DFT results

r2SCAN gives Ni3Sn-type Al$_3$La in P6$_3$/mmc, hexagonal a unit cell volume of 179.4 Å³, a number of formula units Z of 2 and a volume per atom of 22.42 Å³. r2SCAN+rVV10 predicts that YSb$_3$Te$_6$ in P2$_1$/m, monoclinic has a unit cell volume of 666.0 Å³ and a number of formula units Z of 2. HSE12 predicts that Ga$_2$PbS$_2$Se$_2$ in Cccm, orthorhombic has a unit cell volume of 702.5 Å³ and a number of atoms in the cell of 28. rVV10 predicts that Nb$_2$PdSe$_2$S$_4$ in C2/m, monoclinic has a unit cell volume (18 atoms) of 376.1 Å³ and a volume per atom of 20.89 Å³. r2SCAN+rVV10 gives Be$_{13}$Sb in Fm$\bar{3}$c, cubic a unit cell volume of 1080 Å³ and a number of atoms in the cell of 112. BEEF-vdW predicts that AuAgLa$_2$ in Amm2, orthorhombic has a unit cell volume (8 atoms) of 233.2 Å³. r2SCAN predicts that WMg$_3$O$_6$ in R$\bar{3}$, rhombohedral has a unit cell volume (hexagonal axes, 60 atoms) of 653.4 Å³. r2SCAN predicts that K$_2$Cd(SeO$_4$)$_2$·2H$_2$O in P$\bar{1}$, triclinic has a unit cell volume of 498.6 Å³ and a number of atoms in the cell of 38. r2SCAN gives Al$_2$FeV$_4$O in P$\bar{3}$m1, trigonal a unit cell volume of 96.64 Å³ and a number of atoms in the cell of 8. MACE-MPA-0+D3(BJ) (machine-learned potential) gives Zn3S2Se in C222 a unit cell volume of 224.0 Å³ and a number of formula units Z of 2. r2SCAN+rVV10 predicts that RbSb2Se4 in P-1 has a unit cell volume (14 atoms) of 418.3 Å³. rev-vdW-DF2 gives Bi7SbTe12 in Pm a unit cell volume (Z = 1) of 689.3 Å³ and a volume per atom of 34.47 Å³. PET-MAD-S 1.6 (machine-learned potential) predicts that W$_3$Zr$_2$Nb$_3$ in Immm, orthorhombic has a unit cell volume of 292.1 Å³ and a number of formula units Z of 2. OFR2 gives BaSrRu2O6 in Imm2 a unit cell volume of 248.5 Å³ and a number of formula units Z of 2. LAK gives ZnPb$_2$O$_3$ in C2/m, monoclinic a unit cell volume (24 atoms) of 497.1 Å³. HSE06 predicts that Co$_4$MoTa in P$\bar{3}$m1, trigonal (remark: doubtful) has a unit cell volume (12 atoms) of 156.1 Å³ and a volume per atom of 13.01 Å³. optB88-vdW predicts that TiSe$_2$ in R$\bar{3}$m, rhombohedral has a unit cell volume (hexagonal axes) of 205.9 Å³ and a number of formula units Z of 3. r2SCAN gives GaNi$_2$Sc in Fm$\bar{3}$m, cubic a unit cell volume of 214.6 Å³ and a number of formula units Z of 4. rigid-ion Morse (force field) gives SnZn$_2$Mg$_2$GeO$_8$ in C2/m, monoclinic a unit cell volume of 306.1 Å³ and a number of atoms in the cell of 28. PBE gives GaCaSiH in P3m1, trigonal a unit cell volume of 70.17 Å³, a number of formula units Z of 1 and a volume per atom of 17.54 Å³. r2SCAN gives Zr4Al2CN in P-3m1 a unit cell volume (8 atoms) of 135.1 Å³. LDA predicts that ordered Si$_{0.25}$Ge$_{0.75}$Cl$_2$ in Pm, monoclinic has a unit cell volume of 311.7 Å³ and a number of atoms in the cell of 12. HSE12 gives NiLa$_2$N$_2$ in I4/mmm, tetragonal a unit cell volume of 169.5 Å³ and a number of formula units Z of 2. MEAM (force field) gives PtNi2 in Cmcm a unit cell volume (Z = 4) of 147.7 Å³.